At the r2SCAN shifted to the HSE06 gap level, KLiSiAs2 (space group C2/m, no. 12) shows a n(589 nm) for E ⊥ bc of 2.82, a refractive index n_b at 589 nm of 2.94 and a refractive index n_c at 589 nm of 3.16.